1. CoCaAs2O7 [P2_1/c, No. 14]: r2SCAN+U electron density of states mass 0.48 m_e, effective density of conduction states at 300 K 8.4e+18 per cm³, distance to the next conduction band of its spin 0.49 eV, hole mass 17 m_e, hole density of states mass 12 m_e, effective density of valence states at 300 K 1.1e+21 per cm³
2. ordered Hf0.2Ti0.8Fe [P4/mmm, No. 123]: r2SCAN shear modulus 111 GPa, Young's modulus 281 GPa, Poisson ratio 0.26, density 8.17 g/cm³, hydrostatic bulk modulus 199 GPa, universal anisotropy index 0.41